First-principles data

Li₂FeGaO₄ (lithium iron gallium oxide) (space group P2/m, no. 10) / r2SCAN+U / net magnetisation: 0.00 μB per formula unit
Cr₇Pb intermetallic (space group I4/mmm, no. 139) / SOGGA (remark: doubtful; another spin order may be lower) / net magnetisation: 1.93 μB per formula unit
LaCoAgSi₂ (lanthanum cobalt silver silicide) (space group F222, no. 22) / AM05 (remark: another spin order may be lower) / net magnetisation: 1.13 μB per formula unit
Mg₇EuRu₄Fe intermetallic (space group Imm2, no. 44) / PBE+U (remark: another spin order may be lower) / net magnetisation: 4.12 μB per formula unit
Zn₄Al₆S₁₃ (zinc aluminum sulfide) (space group I4̄3m, no. 217) / DFT (r2SCAN) / net magnetisation: 0.00 μB per formula unit
VSnTiS₆ (vanadium tin titanium sulfide) (space group Cm, no. 8) / rev-vdW-DF2 (remark: another spin order may be lower) / net magnetisation: 0.69 μB per formula unit
KPd₃Te₃ (potassium palladium telluride) (space group P31m, no. 157) / r2SCAN+rVV10 / net magnetisation: 0.00 μB per formula unit
ZnAlSbTe (space group R3m) / hybrid DFT (HSE06) / net magnetisation: 0.00 μB per formula unit
IrSbTe (space group P2₁3, no. 198) / DFT (r2SCAN) / net magnetisation: 0.00 μB per formula unit
ScCuMn₂S₄ (scandium copper manganese sulfide) (space group P4/mmm, no. 123) / DFT-PBE (remark: another spin order may be lower) / net magnetisation: 2.59 μB per formula unit
NiPtSi₃ (nickel platinum silicide) (space group P3̄m1, no. 164) / DFT (r2SCAN) / net magnetisation: 0.00 μB per formula unit
CdFe₂SnO₆ (cadmium iron tin oxide) (space group Pbcm, no. 57) / r2SCAN+U / net magnetisation: 0.00 μB per formula unit
HgAuTe₅ (mercury gold telluride) (space group R3m, no. 160) / r2SCAN+rVV10 / net magnetisation: 0.00 μB per formula unit
beryllium titanate (BeTiO₃) (space group R3̄c, no. 167) / r2SCAN+rVV10 / net magnetisation: 0.00 μB per formula unit
GdSc₄ intermetallic (space group I4/mmm, no. 139) / PBEsol+SOC (remark: not the ground state) / net magnetisation: 7.00 μB per formula unit
ZnSi₂O₅ (space group Cccm, no. 66) / DFT (r2SCAN) / net magnetisation: 0.00 μB per formula unit